Computed values

GGA-PBEsol predicts that tetragonal lithia in P4_2/mnm has a unit-cell volume (6 atoms) of 56.13 Å³.

r²SCAN predicts that cubic PtNi4U in F-43m has a volume of the conventional unit cell (24 atoms) of 316.3 Å³ and a volume per atom of 13.18 Å³.

BEEF-vdW gives HfTi2O in Cmmm a volume of the unit cell (8 atoms) of 117.7 Å³.

r²SCAN predicts that hexagonal GaHf4C2P in P-6m2 has a unit-cell volume of 125.5 Å³ and a number of atoms in the cell of 8.

DFT-LDA gives hcp Sc in P63/mmc a conventional cell volume of 45.07 Å³ and a number of atoms in the cell of 2.

DFT-LDA gives monoclinic ordered Sn0.5Ge0.5O2 in P2_1/c a volume of the unit cell (12 atoms) of 124.0 Å³.

PET-OMat-S (machine-learned potential) gives hexagonal ordered Hf0.5Ti0.5Al3 in P-6m2 a conventional cell volume of 132.8 Å³, a number of atoms in the cell of 8 and a volume per atom of 16.60 Å³.

MACE-MPA-0 (machine-learned potential) predicts that NaCd in Pmmn (remark: doubtful: it relaxed to a cell whose proportions differ from the given one's by over 8%) has a volume of the conventional unit cell (4 atoms) of 106.1 Å³.

r2SCAN+rVV10 gives orthorhombic MgLa3N in Cmmm a cell volume of 551.2 Å³ and a number of formula units Z of 4.

DFT-LDA gives orthorhombic AlGaB2P4 in Amm2 a unit-cell volume of 246.3 Å³ and a number of formula units Z of 2.

DFT-LDA predicts that monoclinic AsSeCl in P2_1/m has a cell volume V (6 atoms) of 137.3 Å³.

GGA-PBEsol predicts that tetragonal gallium antimonide in I-4m2 has a cell volume (Z = 2) of 91.08 Å³.